Calculated properties

tetragonal Zr2Ir3CuSi4 in No. 115 / LAK / density of states within about 0.2 eV of the Fermi level: 0.390 states/eV per atom
rhombohedral BaRuO5 in No. 167 / DFT-r2SCAN / energy above hull: 126 meV/atom / cohesive energy: 4.65 eV/atom / density: 4.56 g/cm³
triclinic KPdH2Cl8 in No. 2 / r2SCAN+rVV10 shifted to the HSE06 gap / refractive index at 589 nm (at 40° from c): 2.13 / refractive index at 589 nm (at 43° from a): 2.38 / refractive index at 589 nm (at 28° from b): 2.78
tetragonal SrRh2Sn2 in No. 129, neutral vacant rhodium site (5-fold site), 30-atom cell / SOGGA / density of states within about 0.4 eV of the Fermi level: 0.580 states/eV per atom
Zr4SnC2P in P-6m2 / DFT-r2SCAN / interband ε2 (0.5 eV): 32 / interband ε2 (0.75 eV): 33 / interband ε2 (1 eV): 23 / interband ε2 (1.25 eV): 26 / interband ε2 (1.5 eV): 29 / interband ε2 (2 eV): 19
amorphous Si–C–H (55 at.% Si, 35 at.% C and 10 at.% H, density 2.130 g/cm³) / r2SCAN+rVV10 (remark: a learned potential made the glass) / harmonic heat capacity (500 K): 1.01 J/(g K) / harmonic heat capacity (600 K): 1.07 J/(g K)
monoclinic C4H10Se in No. 4, at 3 GPa / rVV10 / lowest optical phonon at the zone centre (negative if imaginary): 46.30 cm⁻¹
orthorhombic Ta6AlC4 in No. 63 / DFT-r2SCAN / energy of formation: -0.6 eV per atom
C10H8N6 in P21 / r2SCAN+rVV10 / gap slope with pressure: -117 meV/GPa / computed gap slope with log volume: 1.78 eV / computed least direct gap slope with log volume: 1.14 eV / hydrostatic bulk modulus: 15.2 GPa
Gd0.125Bi0.875VO4 in I41/amd, random alloy / DFT-r2SCAN / mixing energy: 0.5 meV/atom / density: 6.17 g/cm³ / volume above Vegard's law: 0.0 %
rhombohedral ScZrPd2Sn2 in No. 160 / DFT-r2SCAN / bulk modulus: 115 GPa
LiBa2CuAs2 in P-6m2, on the lattice of LiBa2CuP2 / GW (G₀W₀@HSE06) / computed band gap: 0.8 eV
tetragonal Zr2MoIr in No. 123 / DFT-r2SCAN / mean Bader basin volume (Zr): 13.5 Å³ / mean Bader basin volume (Mo): 20.4 Å³ / mean Bader basin volume (Ir): 24.6 Å³
trigonal Mg2PbS3 in No. 164, (11-20) facet, 9.5 Å film / HLE17 / surface ionization energy: 5.7 eV
orthorhombic CrRh4Pt in No. 47 / DFT-r2SCAN / largest spin moment within a sphere: 2.64 μB
tetragonal PbGe3 in No. 115, +0.5% biaxial strain in the (110) plane / DFT-r2SCAN / lattice constant a: 4.225 Å / lattice constant c: 6.105 Å / density: 6.476 g/cm³ / mean distance to the nearest neighbour: 2.565 Å / shortest distance from Ge to its first shell of neighbours: 2.520 Å / longest distance from Ge to its first shell of neighbours: 2.699 Å